Formula  Symmetry  Functional  ρλ product along the least favorable axis [×10⁻¹⁶ Ω m²]
SrAu3Ga4  P4/mmm  DFT (r2SCAN)  24.2
LaMg4Pd2  P42/mnm, No. 136  DFT (r2SCAN)  20.6